{"formula": "La₂B₅", "sg": "C2/c, monoclinic", "xc": "r²SCAN", "elastic constant (C46) [GPa]": -39.0}
{"formula": "FeLu₂B₆", "sg": "Pbam, orthorhombic", "xc": "r²SCAN", "elastic constant (C11) [GPa]": 514, "elastic constant (C12) [GPa]": 65.1, "elastic constant (C13) [GPa]": 90.1, "elastic constant (C22) [GPa]": 534, "elastic constant (C23) [GPa]": 78.3, "elastic constant (C33) [GPa]": 404}
{"formula": "NiZr₃Sc₃Te₂", "sg": "P6̄2m, hexagonal", "xc": "r²SCAN", "elastic constant (C11) [GPa]": 175, "elastic constant (C12) [GPa]": 68.8, "elastic constant (C13) [GPa]": 63.4, "elastic constant (C33) [GPa]": 167, "elastic constant (C44) [GPa]": 77.8}
{"formula": "Sc3Mg2Ag", "sg": "P4/mmm", "xc": "r²SCAN", "elastic constant (C11) [GPa]": 87.9, "elastic constant (C12) [GPa]": 50.2, "elastic constant (C13) [GPa]": 50.0, "elastic constant (C33) [GPa]": 68.6, "elastic constant (C44) [GPa]": 53.2, "elastic constant (C66) [GPa]": 52.4}
{"formula": "CrZrSe4", "sg": "P2/m", "xc": "r2SCAN+rVV10", "elastic constant (C11) [GPa]": 99.6, "elastic constant (C12) [GPa]": 21.9, "elastic constant (C13) [GPa]": 25.0, "elastic constant (C22) [GPa]": 109, "elastic constant (C23) [GPa]": 23.1, "elastic constant (C33) [GPa]": 44.0}
{"formula": "Ag₂GeTe₃", "sg": "Cmc2₁, orthorhombic", "xc": "r2SCAN+rVV10", "elastic constant (C44) [GPa]": 10.0, "elastic constant (C55) [GPa]": 12.1, "elastic constant (C66) [GPa]": 12.9}
{"formula": "Ru₂TaMg", "sg": "P4/mmm, tetragonal", "xc": "r²SCAN", "elastic constant (C11) [GPa]": 377, "elastic constant (C12) [GPa]": 129, "elastic constant (C13) [GPa]": 102, "elastic constant (C33) [GPa]": 258, "elastic constant (C44) [GPa]": 74.5, "elastic constant (C66) [GPa]": 105}
{"formula": "MnGaAl", "sg": "Amm2", "xc": "r²SCAN", "elastic constant (C11) [GPa]": 216, "elastic constant (C12) [GPa]": 41.8, "elastic constant (C13) [GPa]": -9.7, "elastic constant (C22) [GPa]": 294, "elastic constant (C23) [GPa]": 40.6, "elastic constant (C33) [GPa]": 212}
{"formula": "Al₂Mg₂SrN₄", "sg": "Cm, monoclinic", "xc": "r²SCAN", "elastic constant (C46) [GPa]": -0.6}
{"formula": "Pt₂Mg₃Sr₂", "sg": "C2/m, monoclinic", "xc": "r²SCAN", "elastic constant (C46) [GPa]": 0.2}
{"formula": "CrSrSeO₆", "sg": "C2, monoclinic", "xc": "r²SCAN", "elastic constant (C46) [GPa]": -25.4}
{"formula": "TaBiBaO₆", "sg": "P3̄1c, trigonal", "xc": "r²SCAN", "elastic constant (C11) [GPa]": 184, "elastic constant (C12) [GPa]": 102, "elastic constant (C13) [GPa]": 46.2, "elastic constant (C33) [GPa]": 82.5, "elastic constant (C44) [GPa]": 29.5, "elastic constant (C15) [GPa]": 14.3}
{"formula": "GaNiTa₄", "sg": "I422, tetragonal", "xc": "r²SCAN", "elastic constant (C11) [GPa]": 333, "elastic constant (C12) [GPa]": 160, "elastic constant (C13) [GPa]": 158, "elastic constant (C33) [GPa]": 320, "elastic constant (C44) [GPa]": 79.9, "elastic constant (C66) [GPa]": 123}
{"formula": "Nb₃Sc₁₁O₂₄", "sg": "P1, triclinic", "xc": "r²SCAN", "elastic constant (C11) [GPa]": 275, "elastic constant (C12) [GPa]": 149, "elastic constant (C13) [GPa]": 146, "elastic constant (C22) [GPa]": 233, "elastic constant (C23) [GPa]": 137, "elastic constant (C33) [GPa]": 284}
{"formula": "cesium nonachlorodibismuthate", "sg": "P3̄m1, trigonal", "xc": "r2SCAN+rVV10", "elastic constant (C11) [GPa]": 26.0, "elastic constant (C12) [GPa]": 9.9, "elastic constant (C13) [GPa]": 10.1, "elastic constant (C33) [GPa]": 29.9, "elastic constant (C44) [GPa]": 8.7, "elastic constant (C14) [GPa]": 0.3}
{"formula": "C₇H₁₀B₂O₅", "sg": "P1̄, triclinic", "xc": "r2SCAN+rVV10", "elastic constant (C11) [GPa]": 36.9, "elastic constant (C12) [GPa]": 11.9, "elastic constant (C13) [GPa]": 18.8, "elastic constant (C22) [GPa]": 26.1, "elastic constant (C23) [GPa]": 14.8, "elastic constant (C33) [GPa]": 27.8}